{"formula": "EuCsPSe₄", "sg": "P2₁/m", "xc": "r²SCAN+rVV10", "single-crystal elastic constant C11 [GPa]": 28.5, "single-crystal elastic constant C12 [GPa]": 9.5, "single-crystal elastic constant C13 [GPa]": 9.8, "single-crystal elastic constant C22 [GPa]": 50.9, "single-crystal elastic constant C23 [GPa]": 10.5, "single-crystal elastic constant C33 [GPa]": 35.8}
{"formula": "Zn₄Pt₂LaCa", "sg": "Amm2", "xc": "r²SCAN", "single-crystal elastic constant C11 [GPa]": 84.6, "single-crystal elastic constant C12 [GPa]": 91.4, "single-crystal elastic constant C13 [GPa]": 32.3, "single-crystal elastic constant C22 [GPa]": 128, "single-crystal elastic constant C23 [GPa]": 58.5, "single-crystal elastic constant C33 [GPa]": 108}
{"formula": "ZnIrRhHf", "sg": "F-43m", "xc": "r²SCAN", "single-crystal elastic constant C11 [GPa]": 302, "single-crystal elastic constant C12 [GPa]": 172, "single-crystal elastic constant C44 [GPa]": 111}
{"formula": "GaFeLa", "sg": "C2/m", "xc": "r²SCAN", "single-crystal elastic constant C44 [GPa]": 32.2, "single-crystal elastic constant C55 [GPa]": 24.0, "single-crystal elastic constant C66 [GPa]": 50.6, "single-crystal elastic constant C15 [GPa]": 18.3, "single-crystal elastic constant C25 [GPa]": 10.9, "single-crystal elastic constant C35 [GPa]": -18.2}
{"formula": "Sc2Cu4Ga3Al", "sg": "P-4m2", "xc": "r²SCAN", "single-crystal elastic constant C11 [GPa]": 120, "single-crystal elastic constant C12 [GPa]": 96.9, "single-crystal elastic constant C13 [GPa]": 106, "single-crystal elastic constant C33 [GPa]": 141, "single-crystal elastic constant C44 [GPa]": 44.1, "single-crystal elastic constant C66 [GPa]": 53.8}
{"formula": "ordered Y₃In₀.₂₅Al₁.₇₅", "sg": "I4/mcm", "xc": "r²SCAN", "single-crystal elastic constant C11 [GPa]": 114, "single-crystal elastic constant C12 [GPa]": 24.0, "single-crystal elastic constant C13 [GPa]": 34.3, "single-crystal elastic constant C33 [GPa]": 121, "single-crystal elastic constant C44 [GPa]": 44.2, "single-crystal elastic constant C66 [GPa]": 31.7}
{"formula": "Ba₃O₆P", "sg": "Cm", "xc": "r²SCAN", "single-crystal elastic constant C44 [GPa]": 27.1, "single-crystal elastic constant C55 [GPa]": 28.6, "single-crystal elastic constant C66 [GPa]": 7.1, "single-crystal elastic constant C15 [GPa]": 1.2, "single-crystal elastic constant C25 [GPa]": 0.8, "single-crystal elastic constant C35 [GPa]": 2.8}
{"formula": "AgMn₂Hf₃", "sg": "P4/mmm", "xc": "r²SCAN", "single-crystal elastic constant C11 [GPa]": 276, "single-crystal elastic constant C12 [GPa]": 72.6, "single-crystal elastic constant C13 [GPa]": 103, "single-crystal elastic constant C33 [GPa]": 194, "single-crystal elastic constant C44 [GPa]": 53.9, "single-crystal elastic constant C66 [GPa]": 51.4}
{"formula": "IrTeSe", "sg": "P3m1", "xc": "r²SCAN+rVV10", "single-crystal elastic constant C11 [GPa]": 136, "single-crystal elastic constant C12 [GPa]": 88.7, "single-crystal elastic constant C13 [GPa]": 36.1, "single-crystal elastic constant C33 [GPa]": 74.7, "single-crystal elastic constant C44 [GPa]": 23.9, "single-crystal elastic constant C14 [GPa]": -3.1}
{"formula": "TaLiO₃", "sg": "P-1", "xc": "r²SCAN", "single-crystal elastic constant C24 [GPa]": -21.8, "single-crystal elastic constant C25 [GPa]": 6.3, "single-crystal elastic constant C26 [GPa]": 9.0, "single-crystal elastic constant C34 [GPa]": 19.1, "single-crystal elastic constant C35 [GPa]": 6.0, "single-crystal elastic constant C36 [GPa]": 8.8}
{"formula": "InHg₂CuS₄", "sg": "Pmn2₁", "xc": "r²SCAN", "single-crystal elastic constant C11 [GPa]": 89.2, "single-crystal elastic constant C12 [GPa]": 53.4, "single-crystal elastic constant C13 [GPa]": 43.4, "single-crystal elastic constant C22 [GPa]": 93.7, "single-crystal elastic constant C23 [GPa]": 45.9, "single-crystal elastic constant C33 [GPa]": 111}
{"formula": "Mg₃Na₄H₁₀", "sg": "I4/mmm", "xc": "r²SCAN", "single-crystal elastic constant C11 [GPa]": 71.5, "single-crystal elastic constant C12 [GPa]": 17.1, "single-crystal elastic constant C13 [GPa]": 20.0, "single-crystal elastic constant C33 [GPa]": 68.2, "single-crystal elastic constant C44 [GPa]": 30.7, "single-crystal elastic constant C66 [GPa]": 30.6}